DFT results

Formula & Space group & System & Theory & Remark & Formation energy with Fermi level in mid gap [eV] \\
\hline
In2(CN2)3 & R-3c & S on N's site, in equilibrium with the phases into which the crystal would decompose & r2SCAN with HSE06 band edges & further charges may be stable & 2.04 \\
MgCN2 & R-3m & Al on Mg's site, in the growth that favours it most & r2SCAN with HSE06 band edges & - & 2.17 \\
RuAsTe & P2$_{1}$/c & V$_{\mathrm{As}}$ defect, defect formation energy minimized over growth conditions & r2SCAN with HSE06 band edges & further charges may be stable & 2.78 \\
AgCuS & Pnma & Cu$_{\mathrm{Ag}}$ defect, defect formation energy minimized over growth conditions & r2SCAN with HSE06 band edges & - & 0.23 \\
La$_{6}$MoO$_{12}$ & R$\bar{3}$ & O$_{\mathrm{i}}$ defect, defect formation energy minimized over growth conditions & r2SCAN with HSE06 band edges & - & 1.92 \\
zinc-blende BeS & F-43m & interstitial H, in the growth that favours it most & r2SCAN with HSE06 band edges & - & 2.66 \\
Be$_{2}$SnGeP$_{4}$ & I$\bar{4}$ & H$_{\mathrm{i}}$ defect, defect formation energy minimized over growth conditions & r2SCAN with HSE06 band edges & - & 1.79 \\
Ag$_{2}$CdGeTe$_{2}$Se$_{2}$ & C2 & Se$_{\mathrm{Te}}$ defect, defect formation energy minimized over growth conditions & r2SCAN+rVV10 with HSE06 band edges & - & 0.11 \\
Cu$_{3}$PSe$_{3}$S & Cm & V$_{\mathrm{S}}$ defect, defect formation energy minimized over growth conditions & r2SCAN with HSE06 band edges & further charges may be stable & 1.22 \\
wurtzite CdTe & P6$_{3}$mc & Cr$_{\mathrm{Cd}}$ defect, defect formation energy minimized over growth conditions & r2SCAN+rVV10 with HSE06 band edges & - & 0.87 \\
InAlTe$_{3}$ & Cc & F$_{\mathrm{Te}}$ defect, 4a site at x = 0.39, y = 0.43, z = 0.65, growth conditions giving the lowest defect formation energy & r2SCAN+rVV10 with HSE06 band edges & - & 1.40 \\
BaLaAuTeSe$_{2}$ & Cmcm & V$_{\mathrm{Ba}}$ defect, defect formation energy minimized over growth conditions & r2SCAN+rVV10 with HSE06 band edges & - & 0.46 \\
Tb$_{2}$SiCl$_{2}$ & P$\bar{3}$m1 & N$_{\mathrm{Si}}$ defect, defect formation energy minimized over growth conditions & r2SCAN+rVV10 with HSE06 band edges & - & 1.04 \\
MgSn$_{2}$O$_{3}$ & Pnma & Mg$_{\mathrm{Sn}}$ defect, 4c position, (x, y, z) = (0.27, 0.25, 0.5), growth chemical potentials minimizing the defect's E$_{form}$ & r2SCAN with HSE06 band edges & further charges may be stable & 1.04 \\
MgCd$_{7}$O$_{8}$ & P3m1 & N$_{\mathrm{O}}$ defect, Wyckoff position 1b at (1/3, 2/3, 0.89), growth conditions that minimize the defect formation energy & r2SCAN with HSE06 band edges & - & 3.19 \\
Ba3SrZn2W2O12 & R3m & Ba on Sr's site, in the growth that favours it most & r2SCAN with HSE06 band edges & further charges may be stable & 0.04 \\
Na$_{2}$Te$_{2}$O$_{5}$ & C2/c & Te$_{\mathrm{i}}$ defect, defect formation energy minimized over growth conditions & r2SCAN with HSE06 band edges & further charges may be stable & 3.21 \\
baddeleyite-type TaON & - & Ta$_{\mathrm{i}}$ defect, defect formation energy minimized over growth conditions & r2SCAN with HSE06 band edges & further charges may be stable & 2.79 \\
cubic Zr$_{3}$N$_{4}$ & - & V$_{\mathrm{Zr}}$ defect, μ$_{i}$ fixed by the host's decomposition phases & r2SCAN with HSE06 band edges & further charges may be stable & 3.44 \\
CuGeAsS & R3m & S$_{\mathrm{As}}$ defect, defect formation energy minimized over growth conditions & r2SCAN with HSE06 band edges & further charges may be stable & 1.11 \\
CuNb3O8 & P21/c & Dy on Cu's site, in the growth that favours it most & r2SCAN with HSE06 band edges & further charges may be stable & 1.74 \\
InAl$_{7}$N$_{8}$ & Cm & V$_{\mathrm{N}}$ defect, Wyckoff site 4b, x = 0.03, y = 0.27, z = 0.19, at equilibrium with the host's decomposition phases & r2SCAN with HSE06 band edges & further charges may be stable & 2.86 \\
K$_{2}$LiAlH$_{6}$ & R$\bar{3}$m & Si$_{\mathrm{Al}}$ defect, Wyckoff site 3b, x = 0, y = 0, z = 0.5, at equilibrium with the host's decomposition phases & r2SCAN with HSE06 band edges & - & 1.10 \\
Cd$_{4}$Se$_{3}$S & Pmn2$_{1}$ & V$_{\mathrm{S}}$ defect, defect formation energy minimized over growth conditions & r2SCAN+rVV10 with HSE06 band edges & further charges may be stable & 1.15 \\